Simulation summary

tetragonal CoPdV2 (space group No. 123) by r2SCAN → conventional cell volume (Z = 1) 51.76 Å³
monoclinic Ag2AuPdSn6 (space group No. 3) by r2SCAN → conventional cell volume (10 atoms) 234.5 Å³
orthorhombic Ga2LaPt (space group No. 63) by r2SCAN → conventional cell volume 340.7 Å³, number of atoms in the cell 16
cubic NiPt3Sb4Y4 (space group No. 215) by PBE → conventional cell volume (Z = 1) 282.4 Å³
tetragonal As4Be2GeSi (space group No. 82) by r2SCAN → conventional cell volume (16 atoms) 310.8 Å³
orthorhombic Co2GeSiY2 (space group No. 74) by PBEsol → conventional cell volume 411.9 Å³, number of atoms in the cell 24
cubic CuMg23Y6 (space group No. 225) by r2SCAN → conventional cell volume (Z = 4) 2922 Å³
Sr2YNbO6 (space group P21/c) by r2SCAN → conventional cell volume 281.8 Å³, number of atoms in the cell 20, volume per atom 14.09 Å³
trigonal BiLaS3 (space group No. 156) by MACE-MPA-0 (machine-learned potential) → conventional cell volume (Z = 1) 131.4 Å³, volume per atom 26.28 Å³
hexagonal P2Re3S3 (space group No. 189) by PBE → conventional cell volume 121.1 Å³, number of atoms in the cell 8
orthorhombic GaMg14V (space group No. 38) by PET-OMat-S (machine-learned potential) → conventional cell volume 689.2 Å³, number of atoms in the cell 32
tetragonal Al4Ge2Os3 (space group No. 123) by r2SCAN → conventional cell volume (Z = 1) 133.4 Å³
Ag2BiTeI3 (space group Pm) by r²SCAN+D4 → conventional cell volume (Z = 1) 259.3 Å³, volume per atom 37.04 Å³
trigonal Fe2O6Sr (space group No. 162) by PBEsol → conventional cell volume (Z = 1) 110.5 Å³, volume per atom 12.28 Å³
monoclinic Ca2InO6Te (space group No. 14) by r2SCAN → conventional cell volume 259.4 Å³, number of atoms in the cell 20
Sc3RhAl3Sn2 (space group P-62m) by r2SCAN → conventional cell volume (9 atoms) 175.0 Å³